First-principles data

With r2SCAN+rVV10, we obtain for UO2Cl2·H2O in No. 11 a conventional cell volume of 268.6 Å³, a number of atoms in the cell of 16 and a volume per atom of 16.79 Å³.

With LDA, we obtain for PbHfS3 in No. 62 a conventional cell volume (Z = 4) of 441.4 Å³.

With revPBE, we obtain for orthorhombic LaGaO3 in No. 62 a conventional cell volume (20 atoms) of 249.8 Å³.

Calculations on ScSeCl in No. 131 with r2SCAN+rVV10 yield a conventional cell volume (Z = 4) of 303.6 Å³ and a volume per atom of 25.30 Å³.

With MACE-MPA-0+D3(BJ) (machine-learned potential), we obtain for CdHgSSe in P3m1 a conventional cell volume of 109.8 Å³, a number of formula units Z of 1 and a volume per atom of 27.44 Å³.

With mBEEF, we obtain for RbMgZnBO3Br2 in No. 146 a conventional cell volume (hexagonal axes, 27 atoms) of 652.5 Å³.

With r2SCAN, we obtain for Sc2InN3 in No. 71 a conventional cell volume (Z = 2) of 141.6 Å³ and a volume per atom of 11.80 Å³.

With HSE06, we obtain for Cs2Rh2Se3S in Cm a conventional cell volume (16 atoms) of 391.6 Å³ and a volume per atom of 24.47 Å³.